AlCu2Rh2Ti3 (space group Pmm2) | r²SCAN | unit cell volume: 116.7 Å³ | number of atoms in the cell: 8 | volume per atom: 14.59 Å³
Mg2FeGa3 (space group P63/mmc) | r²SCAN (remark: doubtful) | unit cell volume: 196.2 Å³ | number of atoms in the cell: 12 | volume per atom: 16.35 Å³
TiSrP2O8 (space group C2/m) | r²SCAN | volume of the conventional unit cell: 310.6 Å³ | number of atoms in the cell: 24
VNi (space group P4/mmm) | r²SCAN | conventional cell volume (Z = 1): 23.15 Å³
Pt2SnS3Se3 (space group Cm) | DFT-LDA | volume of the conventional unit cell (18 atoms): 362.8 Å³
CuGeSb (space group P2_13) | HSE | conventional cell volume (Z = 4): 235.9 Å³ | volume per atom: 19.66 Å³
Y3LuCo4 (space group Cm) | r²SCAN | unit cell volume (Z = 2): 314.8 Å³
Pd3Cs2Se4 (space group Fddd) | GGA-PBEsol | cell volume V: 2033 Å³ | number of formula units Z: 8
Ti2BO (space group R-3m) | r²SCAN | volume of the unit cell (hexagonal axes): 244.8 Å³ | number of atoms in the cell: 24 | volume per atom: 10.20 Å³
HgSbO2 (space group R-3m) | GGA-PBEsol (remark: doubtful: it relaxed to a cell whose proportions differ from the given one's by over 8%) | cell volume (hexagonal axes, 12 atoms): 231.0 Å³
Zr2CSi (space group R-3m) | GGA-PBEsol | conventional cell volume (hexagonal axes, Z = 3): 189.2 Å³
WRu (space group Fd-3m) | r²SCAN | unit cell volume: 473.0 Å³ | number of atoms in the cell: 32
ZrHf3Te4SSe3 (space group Cm) | r2SCAN+D3(BJ) | unit cell volume: 673.3 Å³ | number of formula units Z: 2
NbTaN (space group P31m) | GGA-PBEsol | conventional cell volume: 118.3 Å³ | number of formula units Z: 3
platinum ditelluride (PtTe2) (space group C2/m) | rVV10 | unit cell volume (Z = 2): 169.3 Å³
scheelite-type silver perrhenate | MACE-MPA-0 (machine-learned potential) (remark: doubtful: it relaxed to a cell whose proportions differ from the given one's by over 8%) | conventional cell volume (Z = 4): 380.4 Å³